First-principles data

We ran BLYP on NaMgSbCl$_6$ in P312 and found that its elastic constant C33 is 30.37 GPa, its elastic constant C44 is 8.70 GPa, its Poisson's ratio (Hill average) is 0.329, its longitudinal speed of sound in a polycrystal is 3.847 km/s, its transverse speed of sound in a polycrystal is 1.941 km/s and its elastic Debye temperature is 214.9 K.

When KNaLiCu3P2 in R3m is calculated with GGA-PBEsol, the lowest optical phonon at the zone centre (negative if imaginary) is 95.49 cm⁻¹, the onset of strong absorption (10 per μm) is 1.129 eV, the refractive index at 589 nm is 3.357, the refractive index at 193 nm is 1.304 and the extinction coefficient at 193 nm is 1.658.